1. Ca2Co14B [P42/mnm]: DFT (r2SCAN) theoretical density 7.06 g cm⁻³, cohesive energy of the solid 4.51 eV atom⁻¹, DOS at the Fermi level 0.59 per eV per atom
2. amorphous Ti85Ba10Zr5 oxide: r2SCAN+rVV10 (remark: a learned potential made the glass) mass per unit volume 4.25 g cm⁻³
3. Ni2 Si2 Zn1 [I4/mmm]: DFT (r2SCAN) theoretical density 5.951 g cm⁻³, avg. NN distance rNN 2.384 Å, unit-cell edge length a 3.664 Å, unit-cell parameter c 9.931 Å, mean Zn-site bond distance (CN = 16) 2.957 Å
4. Al1 Fe3 [I4/mmm]: DFT (r2SCAN) theoretical density 6.66 g cm⁻³; vs lab value: Al1 Fe3 (DO3, Fm-3m): density 6.72 g/cm³ (listed for Cr-containing Al1 Fe3 (about 5% Cr, minor Mo, Nb, Zr, B))
5. non-crystalline Se0.73Si0.15Ge0.12: r2SCAN+rVV10 (remark: a learned potential made the glass) mass per unit volume 3.83 g cm⁻³
6. Ag2 Cr1 Si1 [P4/nmm]: DFT (r2SCAN) theoretical density 8.33 g cm⁻³, energy relative to the most stable decomposition products 66 meV/atom, cohesive energy of the solid 3.53 eV atom⁻¹, DOS at the Fermi level 0.24 per eV per atom
7. non-crystalline Hf0.67Si0.16Ti0.09Zr0.08Ox: r2SCAN+rVV10 (remark: a learned potential made the glass) density (d) 7.462 g cm⁻³, Young's modulus E 129.588 GPa, mean cationic coordination number ⟨CN⟩ 5.899, bond length (mean) 2.043 Å, ΔEf -3.545 eV atom⁻¹
8. Ni15 Sb4 Zr1 [P4/mmm]: DFT (r2SCAN) theoretical density 9.58 g cm⁻³, energy relative to the most stable decomposition products 54 meV/atom, cohesive energy of the solid 4.41 eV atom⁻¹, DOS at the Fermi level 0.75 per eV per atom
9. amorphous Sn57Zr24In11Ga8 oxide: r2SCAN+rVV10 (remark: a learned potential made the glass) density (d) 6.281 g cm⁻³, Young's modulus E 123 GPa, mean cationic coordination number ⟨CN⟩ 5.97, bond length (mean) 2.089 Å, ΔEf -2.22 eV atom⁻¹
10. Co2 Cu1 Ir1 Zr8 [C222]: DFT (r2SCAN) theoretical density 7.97 g cm⁻³
11. Ca2 H6 Ru1 [Fm-3m]: DFT (r2SCAN) theoretical density 3.354 g cm⁻³, avg. NN distance rNN 1.890 Å, unit-cell edge length a 7.185 Å, mean Ca–neighbor distance (12 nearest neighbors) 2.542 Å; vs lab value: density 3.32 g/cm³ (fluorite-type metal lattice), a = 7.24 Å (fluorite-type metal lattice, X-ray powder diffraction)
12. Cs1 Lu1 O2 [R-3m]: r2SCAN+rVV10 theoretical density 8.10 g cm⁻³, energy relative to the most stable decomposition products -13 meV/atom, cohesive energy of the solid 5.71 eV atom⁻¹; vs lab value: Cs1 Lu1 O2 (phase not stated): density 7.8 g/cm³
13. non-crystalline Zr0.55Hf0.19Si0.16Ti0.1Ox: r2SCAN+rVV10 (remark: a learned potential made the glass) density (d) 5.631 g cm⁻³, Young's modulus E 128.436 GPa, mean cationic coordination number ⟨CN⟩ 6.065, bond length (mean) 2.058 Å, ΔEf -3.512 eV atom⁻¹
14. non-crystalline Ta0.75Al0.14Zr0.11O2.31: r2SCAN+rVV10 (remark: a learned potential made the glass) density (d) 6.925 g cm⁻³, Young's modulus E 91.731 GPa, mean cationic coordination number ⟨CN⟩ 5.478, bond length (mean) 1.955 Å, ΔEf -3.097 eV atom⁻¹
15. Al2 Co1 Sc4 Zn1 [R-3m]: DFT (PBEsol) theoretical density 4.197 g cm⁻³, avg. NN distance rNN 2.788 Å, unit-cell edge length a 4.654 Å, unit-cell parameter c 22.66 Å, mean Al–neighbor distance (14 nearest neighbors) 3.034 Å
16. Na2CuAsS4 [C2]: DFT (r2SCAN) theoretical density 2.95 g cm⁻³, cohesive energy of the solid 3.28 eV atom⁻¹
17. Ge1 Ru3 Sc1 [Fm-3m]: DFT (r2SCAN) theoretical density 9.10 g cm⁻³, energy relative to the most stable decomposition products 183 meV/atom, cohesive energy of the solid 5.69 eV atom⁻¹, DOS at the Fermi level 0.43 per eV per atom
18. amorphous Hf51Al29Ta20 oxide: r2SCAN+rVV10 (remark: a learned potential made the glass) mass per unit volume 7.51 g cm⁻³
19. a-Fe0.78B0.13Mo0.09: DFT (r2SCAN) (remark: a learned potential made the glass) mass per unit volume 7.76 g cm⁻³
20. I1 La2 O4 Tm1 [P4/mmm]: DFT (PBEsol) theoretical density 6.944 g cm⁻³, avg. NN distance rNN 2.458 Å, unit-cell edge length a 4.004 Å, unit-cell parameter c 9.510 Å, mean La-site bond distance (CN = 4) 2.261 Å
21. C2 N1 Ti4 [Cmmm]: DFT (r2SCAN) theoretical density 4.85 g cm⁻³, energy relative to the most stable decomposition products 47 meV/atom, cohesive energy of the solid 6.74 eV atom⁻¹, DOS at the Fermi level 0.36 per eV per atom
22. Ca2 Cu2 I5 O1 [C2/m]: r2SCAN+rVV10 theoretical density 4.74 g cm⁻³, energy relative to the most stable decomposition products 132 meV/atom, cohesive energy of the solid 3.47 eV atom⁻¹
23. Ge1 N2 O1 Ti1 [Cc]: DFT (r2SCAN) theoretical density 3.555 g cm⁻³, avg. NN distance rNN 1.798 Å, unit-cell edge length a 9.782 Å, b 5.996 Å, unit-cell parameter c 5.241 Å, conventional unit-cell parameter β 90.08 deg
24. a-Co0.39Fe0.39P0.22: DFT (r2SCAN) (remark: a learned potential made the glass) density (d) 7.532 g cm⁻³, mean coordination number 12.025, bond length (mean) 2.516 Å, ΔEf -0.149 eV atom⁻¹
25. O6 Se2 Ti1 [P-3], non-spin-polarized: DFT (r2SCAN) theoretical density 3.76 g cm⁻³, cohesive energy of the solid 4.55 eV atom⁻¹
26. Ga6 Se7 [P3m1]: r2SCAN+rVV10 theoretical density 5.13 g cm⁻³, cohesive energy of the solid 3.49 eV atom⁻¹
27. MgCdSn2P4 [I-4]: r2SCAN+rVV10 theoretical density 4.14 g cm⁻³, energy relative to the most stable decomposition products -1 meV/atom, cohesive energy of the solid 3.32 eV atom⁻¹
28. non-crystalline Te0.35S0.33Ge0.32: r2SCAN+rVV10 (remark: a learned potential made the glass) density (d) 4.287 g cm⁻³, Young's modulus E 21.3 GPa, mean coordination number 2.69, bond length (mean) 2.454 Å, ΔEf -0.102 eV atom⁻¹
29. Al2 Cu3 Hg2 [I4/mmm]: DFT (r2SCAN) theoretical density 9.71 g cm⁻³, energy relative to the most stable decomposition products 164 meV/atom, cohesive energy of the solid 2.83 eV atom⁻¹, DOS at the Fermi level 0.32 per eV per atom
30. Cs3 H1 O8 Se2 [C2/m]: DFT (r2SCAN) theoretical density 4.16 g cm⁻³, energy relative to the most stable decomposition products -5 meV/atom, cohesive energy of the solid 3.68 eV atom⁻¹
31. non-crystalline Si0.75P0.18Al0.07O2.06: r2SCAN+rVV10 (remark: a learned potential made the glass) density (d) 2.239 g cm⁻³, Young's modulus E 60.405 GPa, mean cationic coordination number ⟨CN⟩ 4.021, bond length (mean) 1.614 Å, ΔEf -2.836 eV atom⁻¹
32. F1 O1 Y1 [Pbca]: DFT (r2SCAN) theoretical density 4.98 g cm⁻³, energy relative to the most stable decomposition products 14 meV/atom, cohesive energy of the solid 6.79 eV atom⁻¹; vs lab value: F1 O1 Y1 (phase not stated): density 5.18 g/cm³